{"compound": "orthorhombic InAl4P4Sb", "space_group": "No. 44", "method": "PBEsol", "cell volume V [Å³]": 457.9, "number of formula units Z": 2, "volume per atom [Å³]": 22.90}
{"compound": "cubic HfV", "space_group": "No. 221", "method": "PBE", "remark": "not the ground state", "cell volume V [Å³]": 36.64, "number of atoms in the cell": 2, "volume per atom [Å³]": 18.32}
{"compound": "trigonal Nb4Al2CN", "space_group": "No. 162", "method": "PBEsol", "volume of the conventional unit cell (Z = 3) [Å³]": 338.2}
{"compound": "langbeinite-type Cs2Mg2W3O12", "method": "r2SCAN", "conventional cell volume (76 atoms) [Å³]": 1300}